Computed values

ZnHg2Te3 (I2_12_12_1); PBEsol+D3(BJ) (remark: doubtful: it includes the strain energy of another functional's geometry); mixing enthalpy with respect to P6422 ZnTe and P6422 HgTe 9.165 meV atom⁻¹